Formula & Symmetry & Theory & Remark & Total spin moment per formula unit [μB] \\
\hline
SrLa2ZnO5 & I4/mcm & PBE & - & 0.00 \\
Sc$_{2}$WC$_{3}$ & C2/m, monoclinic & r2SCAN & - & 0.00 \\
AlC$_{2}$P & Pmc2$_{1}$, orthorhombic & r2SCAN & - & 0.00 \\
PbSnSe$_{2}$ & R$\bar{3}$m, rhombohedral & r2SCAN+rVV10 & - & 0.00 \\
Mn$_{2}$Cu & Fmmm, orthorhombic & r2SCAN & - & 0.00 \\
VPd$_{6}$Au$_{2}$ & C2/m, monoclinic & PBEsol & another spin order may be lower & 0.77 \\
Sc$_{3}$MgO & P3m1, trigonal & r2SCAN & the magnetic order is undecided & 0.00 \\
CoCu & R$\bar{3}$m, rhombohedral & TPSS & other calculations of this phase find no net moment & 1.60 \\
manganese telluride (MnTe) & Cmc2$_{1}$, orthorhombic & RPBE & - & 0.00 \\
Ca$_{2}$PtGe$_{3}$ & P6/mmm, hexagonal & r2SCAN+rVV10 & - & 0.00 \\
TiCrAs$_{2}$ & Pmc2$_{1}$, orthorhombic & MS-B86bl & another spin order may be lower & 2.45 \\
BaLa$_{5}$ZnS$_{5}$ & P4/nmm, tetragonal & r2SCAN & - & 0.00 \\
FePd$_{8}$Ni$_{2}$ & C2/m, monoclinic & r2SCAN & - & 7.94 \\
Ta$_{7}$Pb$_{2}$C$_{6}$ & P$\bar{3}$m1, trigonal & r2SCAN & - & 0.00 \\
germanium arsenide (GeAs) & R3m, rhombohedral & optB86b-vdW & - & 0.00 \\
Mn$_{2}$VCo$_{6}$Ge$_{3}$ & Immm, orthorhombic & rev-vdW-DF2 & another spin order may be lower & 13.08 \\